Computed values

Compound, Symmetry, Case, Theory, Remark, Result
BaLaFeTaO6, Cm, lattice parameters set to BaLaFeBiO6 values, HSE, -, net spin moment 0.40 Bohr magnetons per atom
Sc2MgRh4In, P4/mmm, -, r²SCAN, -, ρ (I ∥ a) at 300 K 7.7 uOhm cm; resistivity parallel to c at 300 K 7.7 uOhm cm
Sr2Pt3O9, I23, -, r²SCAN, -, nearest-neighbour bond length d(Pt–O) 1.97 Å; nearest-neighbour bond length d(Sr–O) 2.51 Å
ordered NaAlSe0.5S1.5, P1, -, GGA-PBEsol, -, conduction-band effective mass 0.25 m₀
InGaS3, P1, -, r2SCAN+rVV10, -, convex hull distance ΔE_hull 51 meV per atom; crystal binding energy relative to isolated atoms 3.73 eV atom⁻¹; volumetric mass density 4.09 g/cm3
CuCr5Se8, F-43m, T/K = 600, r²SCAN, -, frequency at which the normalised accumulated lattice thermal conductivity reaches 50% 44 cm-1; frequency at which the normalised accumulated lattice thermal conductivity reaches 90% 92 cm-1
Ag3SnI2F6, C2/m, -, r²SCAN, -, per-atom electron population of the occupied Ag(4d) states 9.8; band center ε_4d − EF of occupied Ag states -2.50 eV; per-atom electron population of the occupied Sn(5s) states 0.5; band center ε_5s − EF of occupied Sn states -7.55 eV; per-atom electron population of the occupied Sn(5p) states 0.7; band center ε_5p − EF of occupied Sn states -5.15 eV
La8GeP3Te4, R-3m, "substitutional S on the Te site (STe) (site 1 of 2), 1 out of 8", r²SCAN, -, a-axis length 8.781 Å; lattice parameter c 22.14 Å; avg. dopant–NN distance (6 neighbors) 3.125 Å; per-atom volume change ΔV/V0 -1.642 %
hexagonal Ga2S3, -, "native S interstitial (S_i), at the chemical potential limit most favorable to the defect", r2SCAN with HSE06 band edges, -, "formation energy (charge +2, Fermi level at VBM) 0.60 eV; formation energy (charge +1, Fermi level at VBM) 1.01 eV; formation energy (charge 0, Fermi level at VBM) 1.73 eV; formation energy (charge -1, Fermi level at VBM) 4.31 eV; formation energy (charge -2, Fermi level at VBM) 5.79 eV"
Ba2EuI6, P-62m, -, r2SCAN+rVV10 shifted to the HSE06 gap, -, optical absorption edge at 1 μm⁻¹ (direct transitions only) 4.08 eV; theoretical absorption onset relative to the band gap 1.29 eV; optical absorption edge at 10 μm⁻¹ (direct transitions only) 6.49 eV; α_dir(589 nm) 0.00 per μm; theoretical maximum power conversion efficiency of a 0.5 μm thick solar cell from direct absorption 1.4 %
4H-SiC–a-Si0.9B0.1O0.78N0.78 interface, -, -, r2SCAN with hybrid band edges, a learned potential made the glass; this method failed a lab check: barrier for electrons, conduction band offset (Si0.9B0.1O0.78N0.78 relative to 4H-SiC) 2.012 eV
ZnGaAlS4, I-4, -, r2SCAN+rVV10, -, conduction-band effective mass 0.28 m₀